Q: What does r2SCAN+rVV10 give for CsSmSe2 (space group R-3m)?
A: The electron density of states mass is 1.2 m_e, the effective density of conduction states at 300 K is 3.3e+19 per cm³, the distance to the next conduction band is 2.14 eV, the hole mass is 0.75 m_e, the hole density of states mass is 1.5 m_e and the effective density of valence states at 300 K is 4.7e+19 per cm³.

Q: What does r2SCAN+rVV10 give for trigonal Y₂PIBr (space group P3m1)?
A: The volume is 29 Å³/atom.

Q: What does r2SCAN meta-GGA give for orthorhombic Zr₃O₃N₂ (space group Cmcm)?
A: The net magnetic moment is 0.0 μB/atom.

Task: estimate the DFT (PBEsol) result for VTa3C3Si (space group R3m).
Answer: formation energy -0.5 eV/atom

Task: estimate the PBEsol + SOC result for AuCd-type MoIr.
Answer: superconducting gap 0.14 meV, gap spread 72 %, London penetration depth 37 nm, coherence length 610 nm, Sommerfeld coefficient with phonon enhancement 4.6 mJ/(K² mol of formula units) and states of both spins at Fermi level 0.67 per eV per atom

Task: estimate the r2SCAN meta-GGA result for tetragonal ZrTaN (space group P4/nmm).
Answer: phonon energy below which half of the resistivity at 77 K lies 17 meV

Task: estimate the DFT (PBEsol) result for rhombohedral Y₂CrN (space group R3̄m) (+3% (0001) biaxial strain).
Answer: lowest optical phonon at the zone centre (negative if imaginary) 109.9 cm⁻¹

Q: What does r2SCAN+rVV10 give for rhombohedral CaIn₂P₂ (space group R3̄m)?
A: The bulk over shear modulus is 1.58, the longitudinal sound speed is 5.05 km/s, the transverse sound speed is 2.96 km/s, the mean sound speed is 3.28 km/s, the Debye temperature is 336 K and the minimum lattice thermal conductivity is 0.72 W/(m K).